First-principles data

[r2SCAN+rVV10] PdVTe6 [P-1, triclinic]: magnetization M = 0.00 Bohr magnetons per atom
[r2SCAN+rVV10] hexagonal Nb4AlC3 (0001) with a tetragonal PaAs2 (001) overlayer: work of separation per unit area = 3.32 J/m², minimum atom–atom distance between film and substrate = 2.63 Å, work function of PaAs2 minus that of Nb4AlC3 = 0.02 eV
[r2SCAN] Au6AlBi [P4/mmm, tetragonal]: average Bader volume of Au = 21.8 Å³, average Bader volume of Al = 5.8 Å³, average Bader volume of Bi = 24.7 Å³
[HSE06] zinc-blende CdTe [F-43m], As on Te's site next to a vacancy of Cd (remark: the host may rearrange around As_Te–v_Cd(-1); As_Te–v_Cd can rearrange into a lower defect): magnetic moment (q = -1) = 0 Bohr magnetons
[r2SCAN] TaNiGe [Pnma, orthorhombic]: E_f = -0.45 eV per atom
[r2SCAN] ScRuPtGa [F-43m]: C11 = 295 GPa, C12 = 134 GPa, C44 = 96.7 GPa
[r2SCAN] La2Ru2Al2C [C2/m, monoclinic]: C11 = 86.3 GPa, C12 = 68.7 GPa, C13 = 42.2 GPa, C22 = 160 GPa, C23 = 64.9 GPa, C33 = 156 GPa
[r2SCAN] Ti2CoRhAs2 [Pm]: CBM effective mass = 3.30 m_e
[r2SCAN] Ti6FeRh [I4/mmm, tetragonal]: σ_abs/V for a small spherical nanoparticle in water at λ = 400–700 nm = 12 μm²/μm³, σ_abs/V for a small spherical nanoparticle in water at λ = 700–1350 nm = 4.7 μm²/μm³
[r2SCAN+SOC] FeNiRh4In2 [P4/mmm, tetragonal]: local orbital moment on Fe for spin quantisation along the c axis = 0.055 Bohr magnetons, local orbital moment on Ni for spin quantisation along the c axis = 0.081 Bohr magnetons, local orbital moment on Rh for spin quantisation along the c axis = 0.028 Bohr magnetons, Fe orbital moment for magnetization along the a axis = 0.053 Bohr magnetons, Ni orbital moment for magnetization along the a axis = 0.073 Bohr magnetons, Rh orbital moment for magnetization along the a axis = 0.026 Bohr magnetons
[r2SCAN with HSE06 band edges] CuHg2GaS4 [I-4, tetragonal], point defect N_S, in the growth environment that most promotes this defect: formation energy ΔE_f with the Fermi level at the center of the bandgap = 3.40 eV
[r2SCAN] Ba2Ag2CoO2Se2(103) surface [I4/mmm, tetragonal], terminated by half a plane of OSe2, with BaAg beneath: theoretical E_g,surf = 0.66 eV